First-principles data

Q: What does r²SCAN give for rhombohedral LuZrN2 [R-3m, #166]?
A: The net magnetic moment is 0.00 μB/formula unit.

Q: What does PBE give for LiSi2B [P42/ncm]?
A: The net magnetic moment is 0.00 μB/formula unit.

Q: What does LAK give for hexagonal LaFe2Ga [P63/mmc, #194] (remark: another spin order may be lower)?
A: The net magnetic moment is 4.65 μB/formula unit.

Q: What does r²SCAN give for trigonal K3LiHg2F9 [P-3m1, #164]?
A: The net magnetic moment is 1.00 μB/formula unit.

Q: What does HSE06 give for CuBe2GaTe4 [I-42m]?
A: The net magnetic moment is 0.00 μB/formula unit.

Q: What does r2SCAN+rVV10 give for double perovskite Cs2NaYCl6?
A: The net magnetic moment is 0.00 μB/formula unit.

Q: What does rev-vdW-DF2 give for tetragonal NiO [P4/nmm, #129] (remark: doubtful)?
A: The net magnetic moment is 0.07 μB/formula unit.

Task: estimate the WC result for cubic ZrIrCoAl [F-43m, #216] (remark: other calculations of this phase find no net moment).
Answer: net magnetic moment 0.98 μB/formula unit

Task: estimate the PBE result for orthorhombic BaIBr [Pnma, #62].
Answer: net magnetic moment 0.00 μB/formula unit

Q: What does r²SCAN give for cubic ScTi3N4 [Pm-3m, #221]?
A: The net magnetic moment is 0.00 μB/formula unit.

Q: What does r2SCAN+rVV10 give for trigonal SrAs2O6 [P-31m, #162]?
A: The net magnetic moment is 0.00 μB/formula unit.

Task: estimate the BLYP result for orthorhombic GdScS3 [Pnma, #62] (remark: in its own antiferromagnetic order).
Answer: net magnetic moment 0.00 μB/formula unit

Task: estimate the r²SCAN result for trigonal CuZn3C2 [P3m1, #156].
Answer: net magnetic moment 0.00 μB/formula unit

Task: estimate the PBE result for TiVF6Cl2 [Fm-3m] (remark: doubtful; another spin order may be lower).
Answer: net magnetic moment 1.0 μB/formula unit

Q: What does r²SCAN give for rhombohedral CrRh4Ge2 [R-3m, #166]?
A: The net magnetic moment is 0.00 μB/formula unit.

Task: estimate the r²SCAN result for cubic Heusler Mn3Ge (remark: another spin order may be lower).
Answer: net magnetic moment 10.30 μB/formula unit